Computed values

1. V4Co5As5 (I-4), at 600 K: DFT-r2SCAN phonon frequency at which cumulative κ_lat reaches 50% of the total 78 cm-1, phonon frequency at which cumulative κ_lat reaches 90% of the total 167 cm-1
2. Hf3Co2Ir (Cmmm): DFT-r2SCAN ε″ (interband, 0.5 eV) 40, ε″ (interband, 0.75 eV) 26, ε″ (interband, 1 eV) 24, ε″ (interband, 1.25 eV) 18, ε″ (interband, 1.5 eV) 15, ε″ (interband, 2 eV) 14
3. In2NpBr4Cl2 (C2/m): r2SCAN+U energy above the convex hull 135 meV atom⁻¹, density ρ 4.49 g/cc
4. PtCu5Au2 (I4/mmm): DFT-r2SCAN stiffness coefficient c11 228 GPa, stiffness coefficient c12 148 GPa, stiffness coefficient c13 152 GPa, stiffness coefficient c33 195 GPa, stiffness coefficient c44 69.5 GPa, stiffness coefficient c66 74.7 GPa
5. K2PuCl6 (P-1): r2SCAN+rVV10 stiffness coefficient c44 4.7 GPa, stiffness coefficient c55 0.9 GPa, stiffness coefficient c66 1.2 GPa, stiffness coefficient c14 -0.1 GPa, stiffness coefficient c15 -0.6 GPa, stiffness coefficient c16 -0.2 GPa
6. CdSnSCl2 (Cmcm), Se atom occupying a Cl lattice site, sublattice concentration 1/12: mBEEF total magnetization of the cell 0.998 Bohr magnetons, maximum site-projected spin moment 0.216 Bohr magnetons
7. Hf2C (P-3m1): DFT-r2SCAN minimum hafnium–carbon bond distance d_min 2.27 Å
8. TiAuGa2 (P4/mmm): PET-MAD-S 1.6 (machine-learned potential) atomic volume 15.8 Å³/atom
9. Bi3In4S10 (P-1), N atom occupying a S lattice site, 2i site at (0.37, 0.52, 0.9), under the growth conditions most favorable for the defect: r2SCAN with HSE06 band edges defect formation energy of the +3 charge state for E_F at the valence band edge 0.90 eV, defect formation energy of the +2 charge state for E_F at the valence band edge 1.55 eV, defect formation energy of the +1 charge state for E_F at the valence band edge 2.80 eV, defect formation energy of the -1 charge state for E_F at the valence band edge 3.09 eV
10. PbIn2O5 (Cmcm): DFT-r2SCAN computed energy band gap 0.81 eV
11. Ti6MoCo (I4/mmm): DFT-r2SCAN number of 3d electrons per titanium atom in filled states 2.9, barycentre of the filled part of the Ti 3d band referenced to the Fermi energy -1.30 eV, number of 4d electrons per molybdenum atom in filled states 5.7, barycentre of the filled part of the Mo 4d band referenced to the Fermi energy -1.82 eV, number of 3d electrons per cobalt atom in filled states 7.8, barycentre of the filled part of the Co 3d band referenced to the Fermi energy -2.13 eV
12. CaHf2Pt2 (I4/mmm): DFT-r2SCAN ε″ (interband, 0.5 eV) 46, ε″ (interband, 0.75 eV) 42, ε″ (interband, 1 eV) 30, ε″ (interband, 1.25 eV) 20, ε″ (interband, 1.5 eV) 17, ε″ (interband, 2 eV) 10
13. K2NaGaP2 (Ibam), (011)-oriented surface, top layer P, then K: r2SCAN+rVV10 surface formation energy 0.54 J/m2
14. LiSr2IO6 (C2/m): DFT-r2SCAN minimum iodine–oxygen bond distance d_min 1.87 Å, minimum lithium–oxygen bond distance d_min 2.10 Å, minimum strontium–oxygen bond distance d_min 2.58 Å
15. LiTlTcCl6 (P-31c): DFT-HSE06 computed energy band gap 2.61 eV
16. YP5 (P21/m), C on P's site, site 4f at 0.38 0.59 0.05, in the growth that favours it most: r2SCAN with HSE06 band edges defect formation energy of the +3 charge state for E_F at the valence band edge 2.82 eV, defect formation energy of the +2 charge state for E_F at the valence band edge 2.60 eV, defect formation energy of the +1 charge state for E_F at the valence band edge 2.06 eV, defect formation energy of the 0 charge state for E_F at the valence band edge 2.27 eV, defect formation energy of the -1 charge state for E_F at the valence band edge 2.66 eV
17. WGe2 (Pnma): HSE06+SOC undoped a-axis Seebeck coefficient at 300 K -33 uV/K, undoped a-axis Seebeck coefficient at 600 K -44 uV/K, undoped a-axis Seebeck coefficient at 900 K -48 uV/K, undoped b-axis Seebeck coefficient at 300 K 38 uV/K, undoped b-axis Seebeck coefficient at 600 K 62 uV/K, undoped b-axis Seebeck coefficient at 900 K 73 uV/K
18. Au5GaSb (P4/mmm): DFT-r2SCAN electronic density of states at the Fermi level N(E_F) 0.31 per eV per atom
19. Cu5ZnSe (P4/mmm): AM05 DOS within ~0.2 eV of E_F 0.352 states/eV per atom
20. Sr4ZnSi3 (Pmm2): N12 computed energy band gap 0.00 eV
21. In2USnO8 (Cmmm): DFT-r2SCAN energy above the convex hull 34 meV atom⁻¹, cohesive energy 5.31 eV atom⁻¹, density ρ 7.51 g/cc, formation energy with SOC -2.304 eV atom⁻¹
22. IrPdSi2 (Pmc2_1): DFT-r2SCAN bulk modulus 194 GPa
23. LiScGa2Cl6 (P21/c): r2SCAN+SOC valence-band spin splitting Δ_v 0.00 meV, valence-band linear Rashba/Dresselhaus spin-splitting coefficient 0.00 eV Å, conduction-band spin splitting 0.00 meV, conduction-band spin-splitting constant α 0.00 eV Å
24. AuS2Cl2 (P-1): r2SCAN+rVV10 conduction-band effective mass 1.40 m0